Computed values

rock-salt ScSb (Fm-3m), +1% biaxial strain in the (110) plane, other dimensions held | PBEsol | density of states within about 0.2 eV of the Fermi level: 0.184 states/eV per atom | mean Fermi velocity: 6.764 10⁵ m/s | Drude plasma energy (mean over directions): 2.935 eV | resistivity times mean free path, ρλ (mean over directions): 39.49 10⁻¹⁶ Ω m² | energy relative to the unstrained cell: 2.501 meV/atom | mean in-plane stress, positive in tension: 1.608 GPa
TaN (P-62m), at 6 GPa | PBEsol | density of states within about 0.2 eV of the Fermi level: 0.093 states/eV per atom | Drude plasma energy (mean over directions): 3.302 eV | Drude plasma energy (in the basal plane): 3.303 eV | Drude plasma energy (along c): 3.300 eV | resistivity times mean free path, ρλ (mean over directions): 34.16 10⁻¹⁶ Ω m² | resistivity times mean free path, ρλ (in the basal plane): 33.14 10⁻¹⁶ Ω m²
W<sub>2</sub>N (I4<sub>1</sub>/amd, No. 141) | PBE | density of states within about 0.2 eV of the Fermi level: 0.568 states/eV per atom
MoSi2-type Hf<sub>2</sub>Cu (I4/mmm, No. 139) | LDA | density of states within about 0.2 eV of the Fermi level: 0.490 states/eV per atom | mean Fermi velocity: 4.447 10⁵ m/s
Ta2Be (I4/mcm) | PBE | density of states within about 0.2 eV of the Fermi level: 0.675 states/eV per atom
Y3AlP4 (Pm-3m) | PBEsol | density of states within about 0.2 eV of the Fermi level: 0.194 states/eV per atom | shear modulus (Hill average): 52.87 GPa | Young's modulus (Hill average): 132.1 GPa | elastic constant C11: 205.8 GPa | elastic constant C12: 28.57 GPa | elastic constant C44: 36.91 GPa
HfZr2C3 (I4/mmm) | LDA | density of states within about 0.2 eV of the Fermi level: 0.138 states/eV per atom
Hf2TaNbC4 (P4/mmm) | r²SCAN | density of states within about 0.2 eV of the Fermi level: 0.258 states/eV per atom | shear modulus (Hill average): 216.5 GPa | Young's modulus (Hill average): 518.0 GPa | elastic constant C11: 563.4 GPa | elastic constant C12: 169.2 GPa | elastic constant C13: 116.7 GPa